Computed values

We ran r²SCAN on MgHgO2 in R-3m (at 600 K) and found that its lattice thermal conductivity along the a axis is 8.1 W/m·K, its κL,b is 8.1 W/m·K and its lattice thermal conductivity along the c axis is 13 W/m·K.